Computed values

Calculations on C6H10N4O [P-1] with r²SCAN+D3(BJ) yield a unit-cell volume (42 atoms) of 413.4 Å³ and a volume per atom of 9.842 Å³.

Calculations on WAs (tungsten arsenide) [Pnma, orthorhombic] with PET-OMat-S (machine-learned potential) yield a unit cell volume (Z = 4) of 132.6 Å³.

Calculations on Fe7Co2Al3 intermetallic [Cm, monoclinic] with EAM (force field) yield a cell volume V of 297.1 Å³, a number of formula units Z of 2 and a volume per atom of 12.38 Å³.

Calculations on NaRuBi2O6 [R3] with SevenNet-l3i5 (machine-learned potential) yield a cell volume (hexagonal axes, 30 atoms) of 430.0 Å³.

With AM05, we obtain for CdHg3S4 [P-43m] a volume of the unit cell of 206.3 Å³, a number of formula units Z of 1 and a volume per atom of 25.78 Å³.

With rVV10, we obtain for C20H28Cl2O4 [P21/c, monoclinic] a unit cell volume (108 atoms) of 970.6 Å³.

With r2SCAN, we obtain for PtCd intermetallic [P4/mmm, tetragonal] a volume of the unit cell (2 atoms) of 34.03 Å³.

Calculations on ScHf5 intermetallic [P-62m, hexagonal] with r2SCAN yield a unit cell volume (6 atoms) of 135.2 Å³.

Calculations on B2 LuAu [Pm-3m] with r2SCAN yield a unit cell volume (2 atoms) of 43.07 Å³.

With PBEsol, we obtain for K3Rb3OS2 [Fmm2, orthorhombic] a cell volume V of 1022 Å³ and a number of atoms in the cell of 36.

With r2SCAN, we obtain for hexagonal gadolinium indate a conventional cell volume (30 atoms) of 432.0 Å³ and a volume per atom of 14.40 Å³.

Calculations on MgZn5S6 (magnesium zinc sulfide) [P3m1, trigonal] with PET-OMat-S (machine-learned potential) yield a conventional cell volume (12 atoms) of 248.2 Å³ and a volume per atom of 20.68 Å³.

Calculations on In4AgLiSr2Si2 [Amm2, orthorhombic] with PET-OMat-S (machine-learned potential) yield a volume of the unit cell of 492.4 Å³ and a number of formula units Z of 2.

Calculations on LiC12 (lithium carbide) [P6/mmm, hexagonal] with rev-vdW-DF2 yield a conventional cell volume of 110.8 Å³, a number of formula units Z of 1 and a volume per atom of 8.525 Å³.

With optB88-vdW, we obtain for WSnTe4 (tungsten tin telluride) [Imma, orthorhombic] a unit cell volume of 808.7 Å³ and a number of formula units Z of 4.

Calculations on CuPt-ordered InP0.5As0.5 [R3m, rhombohedral] with PBEsol yield a unit-cell volume (hexagonal axes) of 321.5 Å³ and a number of atoms in the cell of 12.

Calculations on YZrSn4 [F-43m] with r2SCAN yield a unit cell volume (Z = 4) of 619.5 Å³.

With PBE+D3(BJ), we obtain for rock-salt cesium chloride [Fm-3m, cubic] a conventional cell volume (Z = 4) of 337.8 Å³.

With GAM, we obtain for YCu4Zn2 intermetallic [I4/mmm, tetragonal] a conventional cell volume (14 atoms) of 220.1 Å³ and a volume per atom of 15.72 Å³.

Calculations on Ni2PtCu4Al3 intermetallic [P3m1, trigonal] with MACE-MPA-0 (machine-learned potential) yield a volume of the unit cell of 142.8 Å³ and a number of formula units Z of 1.

With PET-OMAD-S (machine-learned potential), we obtain for AlLa2Y intermetallic [P4/mmm, tetragonal] (remark: doubtful: it relaxed to a cell whose proportions differ from the given one's by over 8%) a volume of the conventional unit cell (4 atoms) of 115.2 Å³ and a volume per atom of 28.79 Å³.

With r2SCAN, we obtain for VWFe2 intermetallic [P4/mmm, tetragonal] a volume of the unit cell (4 atoms) of 52.56 Å³ and a volume per atom of 13.14 Å³.

With HSE06+D3, we obtain for pyrochlore Y2Ti2O7 [Fd-3m] a volume of the conventional unit cell (Z = 8) of 997.9 Å³.

With PET-OMAD-S+D3(BJ) (machine-learned potential), we obtain for C2H6IBi [Pbca, orthorhombic] a cell volume V of 1067 Å³, a number of formula units Z of 8 and a volume per atom of 13.34 Å³.